When As2B2GaN [#156] is calculated with DFT-LDA, the average volume per atom is 13 A^3/atom.
We ran r2SCAN+U on CoO6SnTe [#163] and found that its compression modulus is 141 GPa.
We ran r2SCAN meta-GGA on GeSeS [I212121] and found that its E_form is -0.3 eV atom⁻¹.
When Ba2NiRhSn4 [#38] is calculated with r2SCAN meta-GGA, the density of states at the Fermi level is 0.46 per eV per atom.